DFT results

## Nb5N7 (Immm)
DFT (r2SCAN) results
theoretical density: 6.55 g cm⁻³
energy above the lowest-energy combination of other phases: 89 meV atom⁻¹
energy of cohesion: 6.57 eV per atom
total density of states (TDOS) at EF: 0.29 per eV per atom